Calculated properties

With r2SCAN+rVV10, we obtain for CH8BeF4LiNO [P21/c] a mean on site force constant (Li) of 94 N/m, a mean on site force constant (Be) of 310 N/m, a mean on site force constant (C) of 868 N/m, a mean on site force constant (O) of 544 N/m, a mean on site force constant (N) of 1007 N/m and a mean on site force constant (H) of 255 N/m.
Calculations on Cs₂Th(SH)₂S₂ [#2] with r2SCAN+rVV10 yield an energy above hull of 32 meV/atom, a cohesive energy of 4.16 eV/atom, a density of 4.13 g/cm³ and a formation energy with spin-orbit coupling of -1.393 eV/atom.